1. CaC2-type LuC2: r2SCAN meta-GGA real permittivity ε′ at 633 nm -9.8, imaginary part of the dielectric constant at a wavelength of 633 nm 0.82
2. hexagonal Dy3CuGeSe7 [P63, no. 173], copper on the dysprosium site: r2SCAN with HSE06 band edges number of unpaired electrons outside 4f shells in charge state 0 0.00, number of unpaired electrons outside 4f shells in charge state -1 1, number of unpaired electrons outside 4f shells in charge state -2 0.00
3. monoclinic Sr3GdSb3 [Cc, no. 9]: HSE06 hybrid DFT calculated electronic band gap 1.06 eV
4. orthorhombic Ba3CaSi2 [Ibam, no. 72], lithium substituting for calcium, under the most favorable growth conditions for the defect: r2SCAN with HSE06 band edges defect formation energy of the 0 charge state for EF at the valence band edge 0.58 eV, defect formation energy of the -1 charge state for EF at the valence band edge 0.59 eV
5. tetragonal Rb2HgSnTe4 [I-42m, no. 121]: r2SCAN+rVV10 mean onsite force constant of the rubidium atoms 29 N/m, mean onsite force constant of the mercury atoms 52 N/m, mean onsite force constant of the tin atoms 148 N/m, mean onsite force constant of the tellurium atoms 74 N/m
6. cubic ZnTi2Se4 [Fd-3m, no. 227]: r2SCAN meta-GGA absorptive part of the interband relative permittivity at 3 eV 6.4, absorptive part of the interband relative permittivity at 5 eV 11
7. TiN: r2SCAN meta-GGA K0 297 GPa [experiment: bulk modulus = 277 GPa]
8. Lu6P3As2Bi [C2/m]: DFT (PBEsol) cell volume per atom 22.2 Å^3/atom
9. tetragonal Y2TiSi2 [P4/mbm, no. 127]: r2SCAN meta-GGA yttrium 4d density of states at the Fermi energy per eV per yttrium atom 0.39, titanium 3d density of states at the Fermi energy per eV per titanium atom 0.99, silicon 3p density of states at the Fermi energy per eV per silicon atom 0.084
10. orthorhombic Bi2OS2 [Cmc21, no. 36]: r2SCAN + SOC (remark: The undoped crystal's own electrons and holes change the coefficient by 10 μV/K or more up to 10¹⁸ per cm³ at 900 K, and the second set's often at heavier doping and lower temperature too. Those values hang on the gap, and on giving electrons and holes the same relaxation time. r2SCAN usually makes a gap too narrow. HSE06 gives these bands a gap of 1.29 eV) 600 K thermoelectric power (TEP) without doping -202 uV/K, 900 K thermoelectric power (TEP) without doping -139 uV/K
11. tetragonal ScNiC [P42/mmc, no. 131]: r2SCAN meta-GGA shear elastic modulus 76.9 GPa, Young's modulus 199 GPa, Poisson coefficient 0.29, crystallographic density Dx 4.93 g/cm3, bulk modulus (K) 155 GPa, universal elastic anisotropy (AU) 1.4
12. orthorhombic BaZnF4 [Cmc21, no. 36], fluorine monovacancy, 4a (0, 0.47, 0.36): r2SCAN with HSE06 band edges (+/−) defect level above the top of the valence band 5.19 eV, (+/−) defect level below the bottom of the conduction band 1.94 eV
13. triclinic Sb2SiTe5 [P-1, no. 2]: r2SCAN+rVV10 crystallographic density Dx 5.79 g/cm3, energy relative to competing phases 12 meV/atom, cohesive energy of the solid 2.98 eV per atom, DOS at EF 0.12 per eV per atom
14. monoclinic LuAsP4 [P21/m, no. 11]: r2SCAN meta-GGA hull distance 27 meV/atom, cohesive energy of the solid 4.03 eV per atom, crystallographic density Dx 5.09 g/cm3
15. cubic Ba2Ir3O9 [I23, no. 197], Al in dilute solid solution: r2SCAN meta-GGA (remark: it replaces Ir; with a chemical potential of -0.7 eV for the replaced atom) solution energy relative to the elemental solute -5.59 eV
16. Y6FeSe2 [P-62m]: r2SCAN meta-GGA enthalpy of formation -0.75 eV per atom